Calculated properties

Crystal, Symmetry, System, Method, Calculated bandgap energy [eV], expt.
Bi12TiO20, I23, on the r2SCAN structure, G0W0@r2SCAN, 3.75, "band gap = 3.1 eV (sillenite, single crystal)"
Sc4PAs3, Cmmm, -1.5% uniaxial strain along [010], r2SCAN+SOC, 0.00, -
Bi₄Ba₃O, No. 14, -, HSE06, 0.17, -
EuYbCu2Sb2, P-3m1, -, HSE06, 0.00, -